Calculated properties

- Pd2CuZn2Ga intermetallic (Pmc2_1, No. 26): r2SCAN unit cell volume 164.4 Å³, number of atoms in the cell 12
- nickel boride (NiB) (Cmcm, No. 63): LDA unit cell volume 60.85 Å³, number of formula units Z 4, volume per atom 7.606 Å³
- strontium copper tungsten selenide (Sr2CuWSe6) (Fm-3m, No. 225): PBE unit cell volume (Z = 4) 1008 Å³, volume per atom 25.20 Å³
- Ba3SrNi2Bi2O12 (P-4m2, No. 115): PBEsol unit cell volume 265.7 Å³, number of formula units Z 1
- LuTiO3 (Pnma): r2SCAN+U unit cell volume 225.6 Å³, number of atoms in the cell 20
- ordered Cd0.4Mg0.6S0.6Se0.4 (Imm2, No. 44): HSE06 unit cell volume 502.8 Å³, number of atoms in the cell 20
- trirutile MgSb2O6: r2SCAN+U+rVV10 unit cell volume 200.3 Å³, number of atoms in the cell 18
- magnesium zirconium hydride (MgZr2H6) (P-3m1, No. 164): PBEsol unit cell volume 159.7 Å³, number of atoms in the cell 18
- RhAl3 intermetallic (C2/c, No. 15): N12 unit cell volume 229.8 Å³, number of atoms in the cell 16
- BaSrPtZn intermetallic (R3m, No. 160): r2SCAN unit cell volume (hexagonal axes) 424.8 Å³, number of formula units Z 3
- RuCuAl4 intermetallic (P4/mmm, No. 123): PBEsol unit cell volume (6 atoms) 97.77 Å³
- AlB2-type HoB2: BEEF-vdW unit cell volume 35.73 Å³, number of formula units Z 1
- YMgGe (Cmcm): MACE-MPA-0 (machine-learned potential) unit cell volume (Z = 4) 270.2 Å³
- cadmium mercury zinc telluride (Cd2HgZnTe4) (Pmm2, No. 25): LDA unit cell volume 255.7 Å³, number of formula units Z 1
- sodium barium oxide (Na4BaO3) (Imm2, No. 44): HSE06 unit cell volume 284.8 Å³, number of formula units Z 2, volume per atom 17.80 Å³
- PbSbO2Cl (I4mm): HSE06+D3 unit cell volume (10 atoms) 177.2 Å³
- niobium tungsten sulfide (NbW3S8) (Cm, No. 8): r2SCAN+D3(BJ) unit cell volume 433.9 Å³, number of atoms in the cell 24
- Lu4AgHg3 intermetallic (I4/mmm, No. 139): r2SCAN+rVV10 unit cell volume 366.1 Å³, number of formula units Z 2
- hureaulite (Mn5(HPO4)2(PO4)2·4H2O): r2SCAN+U unit cell volume 1516 Å³, number of atoms in the cell 156
- CuAu-ordered CuInS2: r2SCAN unit cell volume (Z = 1) 84.88 Å³
- chalcocyanite (CuSO4): revPBE+D3 unit cell volume (Z = 4) 279.8 Å³
- zinc mercury selenide (ZnHg2Se3) (Cm, No. 8): PET-OMat-S+D3(BJ) (machine-learned potential) unit cell volume (12 atoms) 324.2 Å³
- TiW intermetallic (Pm-3m, No. 221): r2SCAN unit cell volume (2 atoms) 31.68 Å³, volume per atom 15.84 Å³
- Bi17W3O33 (P1): r2SCAN+U unit cell volume (53 atoms) 853.8 Å³
- Na2VF6 (P-31m): PET-OMat-S (machine-learned potential) unit cell volume (9 atoms) 120.7 Å³, volume per atom 13.41 Å³
- strontium aluminum tantalum oxide (SrAlTaO5) (C2/c, No. 15): r2SCAN unit cell volume (32 atoms) 425.0 Å³
- In2PBi (P3m1, No. 156): HISS unit cell volume (12 atoms) 371.0 Å³, volume per atom 30.92 Å³
- sodium silver aluminum oxide (NaAgAl2O4) (Pc, No. 7): r2SCAN unit cell volume (16 atoms) 200.2 Å³
- RuInGa2 (P42/mnm): r2SCAN+rVV10 unit cell volume 298.9 Å³, number of formula units Z 4
- scandium niobium boride (ScNbB4) (P6/mmm, No. 191): r2SCAN unit cell volume 57.12 Å³, number of atoms in the cell 6, volume per atom 9.520 Å³
- SnAu (P63/mmc): MACE-MPA-0 (machine-learned potential) unit cell volume (4 atoms) 114.2 Å³
- Sc2ZrCo9 (R-3m): r2SCAN unit cell volume (hexagonal axes) 476.3 Å³, number of formula units Z 3